Simulation summary

We ran r2SCAN+U, with Eu²⁺ and U = 5 eV on EuSe in Pm-3m and found that its position of the lowest unoccupied 4f level (r2SCAN+U) is 8.8 eV and its position of the highest occupied 4f level (r2SCAN+U) is -1.5 eV.
We ran r2SCAN+U, with Eu²⁺ and U = 5 eV on NaEuGaS3 in C2/m, #12 and found that its position of the lowest unoccupied 4f level (r2SCAN+U) is 10.7 eV and its position of the highest occupied 4f level (r2SCAN+U) is 0.4 eV.